Simulation summary

We ran DFT-r2SCAN on Pd2Au8InSn (P-1) (-0.75% biaxial strain in the (001) plane) and found that its first-shell Sn bond distance (max.) is 3.048 Å and its (001) out-of-plane strain is 1.155 %.